Ba2CmWO6 (C2/m) was studied in r2SCAN+U, where its ΔE_hull equals 10 meV atom⁻¹, its density equals 8.56 g cm⁻³ and its total magnetic moment equals 0.00 μB per formula unit. Within r2SCAN, RaScAtO6 (P312, No. 149) is found to have a ΔE_hull of 57 meV atom⁻¹, a density of 6.15 g cm⁻³ and an E_form (SOC) of -1.821 eV atom⁻¹. C10H11FINO2 (P-1) was studied in r2SCAN+rVV10, where its ΔE_hull equals 256 meV atom⁻¹, its cohesive energy equals 4.72 eV atom⁻¹, its density equals 2.05 g cm⁻³ and its E_form (SOC) equals -0.269 eV atom⁻¹. Within r2SCAN+rVV10, Sr2P2Se6 (R-3, No. 148) is found to have a ΔE_hull of 88 meV atom⁻¹, a cohesive energy of 3.78 eV atom⁻¹ and a density of 4.21 g cm⁻³. Within r2SCAN, BaTeS2O8 (C2/m) is found to have a ΔE_hull of 90 meV atom⁻¹, a cohesive energy of 4.45 eV atom⁻¹, a density of 4.29 g cm⁻³ and an E_form (SOC) of -1.710 eV atom⁻¹. K2EuNb5O15 (Pbam, No. 55) was studied in r2SCAN, where its ΔE_hull equals 4 meV atom⁻¹, its cohesive energy equals 6.33 eV atom⁻¹ and its density equals 5.02 g cm⁻³. When RhSb2 (P21/c) is measured, the density is 8.89 g/cm³ (X-ray). Within r2SCAN, arsenopyrite-type RhSb2 is found to have a ΔE_hull of 0.0 meV atom⁻¹, a cohesive energy of 4.01 eV atom⁻¹, a density of 8.65 g cm⁻³ and an E_form (SOC) of -0.500 eV atom⁻¹. Within r2SCAN+U, PbCuAs2O7 (P21/c, No. 14) is found to have a ΔE_hull of 0.0 meV atom⁻¹, a density of 5.77 g cm⁻³ and an E_form (SOC) of -1.354 eV atom⁻¹. Within r2SCAN+rVV10, Y2Ag2Te3S (Cm, No. 8) is found to have a ΔE_hull of 49 meV atom⁻¹, a cohesive energy of 4.39 eV atom⁻¹, a density of 6.17 g cm⁻³ and an E_form (SOC) of -1.182 eV atom⁻¹. BaSrCuZn (R3m, No. 160) was studied in r2SCAN+rVV10, where its ΔE_hull equals 20 meV atom⁻¹, its cohesive energy equals 2.60 eV atom⁻¹ and its density equals 4.26 g cm⁻³. Within r2SCAN, Na4Ge2S5 (P-1, No. 2) is found to have a ΔE_hull of 0.0 meV atom⁻¹, a cohesive energy of 3.48 eV atom⁻¹ and a density of 2.71 g cm⁻³. Within r2SCAN+U+rVV10, RbTlMnBr4 (P21/m, No. 11) is found to have a ΔE_hull of 43 meV atom⁻¹, a density of 4.63 g cm⁻³ and an E_form (SOC) of -1.333 eV atom⁻¹. LiCoC4O4 (P-43m, No. 215) was studied in r2SCAN, where its ΔE_hull equals 338 meV atom⁻¹, its cohesive energy equals 5.66 eV atom⁻¹ and its density equals 1.72 g cm⁻³. Experiment gives MnAlF5 (Ama2) a density of 3.52 g/cm³ (pycnometry). Within r2SCAN+U, MnAlF5 (Immm, No. 71) is found to have a ΔE_hull of 14 meV atom⁻¹ and a density of 3.44 g cm⁻³. Pu2Si2O7 (C2/m, No. 12) was studied in r2SCAN+U, where its ΔE_hull equals 30 meV atom⁻¹ and its density equals 7.01 g cm⁻³. Within r2SCAN, WTe3O12 (P2) is found to have a ΔE_hull of 73 meV atom⁻¹, a cohesive energy of 4.26 eV atom⁻¹, a density of 5.94 g cm⁻³ and an E_form (SOC) of -1.187 eV atom⁻¹.